Calculated properties

* CsNa2Au3S3 in Pmma: DFT (PBEsol) unit-cell volume (18 atoms) 473.4 Å³, volume per atom 26.30 Å³
* GeSi3 in C2/m: DFT-LDA unit cell volume 321.1 Å³, number of atoms in the cell 16
* Li2GeO3 in Cmc2_1: PET-MAD-S 1.6 (machine-learned potential) volume of the conventional unit cell (Z = 4) 252.8 Å³
* NbCuAu3As3 in C2/m: r2SCAN+rVV10 unit cell volume 556.2 Å³, number of formula units Z 4, volume per atom 17.38 Å³
* Ge3CO8 in C2: DFT (PBEsol) unit-cell volume 294.6 Å³, number of atoms in the cell 24, volume per atom 12.28 Å³
* NH4CuPO4·H2O in P2_1/c: r2SCAN+U+rVV10 unit cell volume (56 atoms) 468.7 Å³
* Au in Fm-3m: DFT-LDA volume of the conventional unit cell (4 atoms) 66.10 Å³, volume per atom 16.53 Å³
* ZnSnAsSb in R3m: DFT (PBEsol) volume of the unit cell (hexagonal axes, 12 atoms) 332.7 Å³
* barium niobium oxide (BaNb2O6) in Pmma: GAM unit cell volume (18 atoms) 261.4 Å³, volume per atom 14.52 Å³
* barium silver oxide (Ba2AgO3) in Immm: DFT (PBEsol) unit cell volume (Z = 2) 211.8 Å³
* Ca-Pd-Pb compound CaPd2Pb in Immm: r2SCAN meta-GGA volume of the conventional unit cell 159.4 Å³, number of formula units Z 2
* Li2CdGeS2Se2 in C2: optB88-vdW volume of the unit cell 371.4 Å³, number of formula units Z 2, volume per atom 23.21 Å³